First-principles data

Task: estimate the HSE06 result for NiAgIn (F-43m).
Answer: elastic tensor component C44 12.21 GPa, ν (Hill average) 0.419, longitudinal wave velocity of the polycrystalline aggregate 3.564 km s⁻¹, v_t (polycrystal) 1.329 km s⁻¹ and Debye temperature from elastic wave velocities 169.7 K

Task: estimate the SevenNet-l3i5 (machine-learned potential) result for AuSnSb (P3m1).
Answer: elastic tensor component C44 18.46 GPa, ν (Hill average) 0.415, longitudinal wave velocity of the polycrystalline aggregate 2.693 km s⁻¹, v_t (polycrystal) 1.028 km s⁻¹ and Debye temperature from elastic wave velocities 117.3 K

Q: What does SevenNet-l3i5 (machine-learned potential) give for SrCo3O4 (P4/mmm)?
A: The elastic tensor component C44 is 14.63 GPa, the maximum phonon frequency at Γ (simulation cell) is 511.4 cm-1, the ν (Hill average) is 0.364, the longitudinal wave velocity of the polycrystalline aggregate is 5.262 km s⁻¹, the v_t (polycrystal) is 2.430 km s⁻¹ and the Debye temperature from elastic wave velocities is 335.7 K.

Q: What does PET-OMat-S (machine-learned potential) give for Ba4N2HBr (R-3m)?
A: The elastic tensor component C44 is 15.96 GPa, the ν (Hill average) is 0.279, the longitudinal wave velocity of the polycrystalline aggregate is 3.346 km s⁻¹, the v_t (polycrystal) is 1.852 km s⁻¹ and the Debye temperature from elastic wave velocities is 203.6 K.

Q: What does PET-OMat-S (machine-learned potential) give for RbKCa2Sb2 (P4mm)?
A: The elastic tensor component C44 is 6.28 GPa, the ν (Hill average) is 0.283, the longitudinal wave velocity of the polycrystalline aggregate is 3.163 km s⁻¹, the v_t (polycrystal) is 1.740 km s⁻¹ and the Debye temperature from elastic wave velocities is 167.9 K.

Task: estimate the HSE06 result for ScZrRuFe (F-43m).
Answer: elastic tensor component C44 78.29 GPa, ν (Hill average) 0.261, longitudinal wave velocity of the polycrystalline aggregate 6.122 km s⁻¹, v_t (polycrystal) 3.484 km s⁻¹ and Debye temperature from elastic wave velocities 457.2 K

When Na (Im-3m) is measured, the C44 is 4.3 GPa (bcc, single crystal).
Q: What does vdW-DF-cx give for body-centered cubic sodium (remark: from a calculation that gave no moduli)?
A: The elastic tensor component C44 is 5.5 GPa and the elastic tensor component C66 is 5.5 GPa.

Task: estimate the PET-OMat-S (machine-learned potential) result for Mn2CoPt9 (P-3m1) (remark: not the ground state).
Answer: elastic tensor component C44 63.05 GPa, ν (Hill average) 0.342, longitudinal wave velocity of the polycrystalline aggregate 4.140 km s⁻¹, v_t (polycrystal) 2.031 km s⁻¹ and Debye temperature from elastic wave velocities 275.5 K

Q: What does PET-OMAD-S (machine-learned potential) give for TaZrInAl (P4mm)?
A: The elastic tensor component C44 is 92.08 GPa, the ν (Hill average) is 0.313, the longitudinal wave velocity of the polycrystalline aggregate is 4.607 km s⁻¹, the v_t (polycrystal) is 2.403 km s⁻¹ and the Debye temperature from elastic wave velocities is 301.7 K.

Q: What does SevenNet-0 (machine-learned potential) give for TaAuAl (P-62m)?
A: The elastic tensor component C44 is 30.23 GPa, the ν (Hill average) is 0.442, the longitudinal wave velocity of the polycrystalline aggregate is 3.553 km s⁻¹, the v_t (polycrystal) is 1.142 km s⁻¹ and the Debye temperature from elastic wave velocities is 150.8 K.

Task: estimate the EAM (force field) result for FePtNi (P-6m2).
Answer: elastic tensor component C44 23.83 GPa, maximum phonon frequency at Γ (simulation cell) 306.2 cm-1, ν (Hill average) 0.382, longitudinal wave velocity of the polycrystalline aggregate 4.474 km s⁻¹, v_t (polycrystal) 1.952 km s⁻¹ and Debye temperature from elastic wave velocities 288.9 K

Q: What does PET-OMAD-S (machine-learned potential) give for ScInAl2N4 (I-4)?
A: The elastic tensor component C44 is 95.48 GPa, the ν (Hill average) is 0.325, the longitudinal wave velocity of the polycrystalline aggregate is 7.479 km s⁻¹, the v_t (polycrystal) is 3.807 km s⁻¹ and the Debye temperature from elastic wave velocities is 547.8 K.